Calculated properties

orthorhombic BaRhZn₃ [Imma, No. 74]
functional: r²SCAN
reflectance at 450 nm: 37 %
reflectance at 550 nm: 44 %
reflectance at 633 nm: 42 %
reflectance at 650 nm: 42 %

tetragonal LaCuGa₅ [P4/mmm, No. 123]
functional: r²SCAN
reflectance at 450 nm: 69 %
reflectance at 550 nm: 73 %
reflectance at 633 nm: 72 %
reflectance at 650 nm: 72 %

Ca8Pt2Bi [C2/m]
functional: r²SCAN
reflectance at 450 nm: 41 %
reflectance at 550 nm: 47 %
reflectance at 633 nm: 55 %
reflectance at 650 nm: 56 %

TmCuSb2 [P4/nmm]
functional: r²SCAN
reflectance at 450 nm: 48 %
reflectance at 550 nm: 48 %
reflectance at 633 nm: 49 %
reflectance at 650 nm: 49 %

Ag4SF2 [P2/m]
functional: r²SCAN
reflectance at 450 nm: 23 %
reflectance at 550 nm: 21 %
reflectance at 633 nm: 21 %
reflectance at 650 nm: 21 %

orthorhombic Sc₆Pd₅Si [Cmmm, No. 65]
functional: r²SCAN
reflectance at 450 nm: 26 %
reflectance at 550 nm: 38 %
reflectance at 633 nm: 53 %
reflectance at 650 nm: 56 %

tetragonal ErPd₂Si₂ [I4/mmm, No. 139]
functional: r²SCAN
reflectance at 450 nm: 43 %
reflectance at 550 nm: 52 %
reflectance at 633 nm: 59 %
reflectance at 650 nm: 59 %

hexagonal Pt₂GaSi₂ [P6₃/mmc, No. 194]
functional: r²SCAN
reflectance at 450 nm: 43 %
reflectance at 550 nm: 41 %
reflectance at 633 nm: 44 %
reflectance at 650 nm: 48 %

cubic LaMgCu₄ [F4̄3m, No. 216]
functional: r²SCAN
reflectance at 450 nm: 52 %
reflectance at 550 nm: 57 %
reflectance at 633 nm: 63 %
reflectance at 650 nm: 65 %

Pt2AuAl2 [P4/mbm]
functional: r²SCAN
reflectance at 450 nm: 55 %
reflectance at 550 nm: 58 %
reflectance at 633 nm: 52 %
reflectance at 650 nm: 52 %

monoclinic YZrTe₄ [P2/m, No. 10]
functional: r2SCAN+rVV10
reflectance at 450 nm: 31 %
reflectance at 550 nm: 39 %
reflectance at 633 nm: 39 %
reflectance at 650 nm: 39 %

tetragonal MgPt₄ [I4/m, No. 87]
functional: r²SCAN
reflectance at 450 nm: 65 %
reflectance at 550 nm: 65 %
reflectance at 633 nm: 65 %
reflectance at 650 nm: 65 %

hexagonal TiRuP [P6̄2m, No. 189]
functional: r²SCAN
reflectance at 450 nm: 52 %
reflectance at 550 nm: 54 %
reflectance at 633 nm: 54 %
reflectance at 650 nm: 54 %

cubic ScHfIrPd [F4̄3m, No. 216]
functional: r²SCAN
reflectance at 450 nm: 29 %
reflectance at 550 nm: 41 %
reflectance at 633 nm: 59 %
reflectance at 650 nm: 61 %

CuZnP [P3m1]
functional: r²SCAN
reflectance at 450 nm: 45 %
reflectance at 550 nm: 43 %
reflectance at 633 nm: 43 %
reflectance at 650 nm: 42 %

monoclinic KTl₂IrBr₈ [P2/m, No. 10]
functional: r2SCAN+rVV10
reflectance at 450 nm: 17 %
reflectance at 550 nm: 13 %
reflectance at 633 nm: 16 %
reflectance at 650 nm: 16 %